DFT results

crystal; symmetry; system; functional; energy of Mn²⁺'s emission from r2SCAN+U [eV]
MgHfO3 (magnesium hafnate); R-3; -; r2SCAN+U, scaled to measurement; 1.93
Al2Cd2LiNaF12; P312; -; r2SCAN+U, scaled to measurement; 2.49
CaBiO(CO3)F; Pcca; -; r2SCAN+U, scaled to measurement; 2.25
Ta2Zn4O9; Pbcn; -; r2SCAN+U, scaled to measurement; 1.71
geikielite (magnesium titanate); -; -; r2SCAN+U, scaled to measurement; 1.71
SrAgAsO4; Cmcm; -; r2SCAN+U, scaled to measurement; 2.23
Mg4ZnSe5; Cmc21; ion: Mn2+; r2SCAN+U, scaled to measurement; 2.362
MgCuYS3; Pnma; -; r2SCAN+U, scaled to measurement; 1.79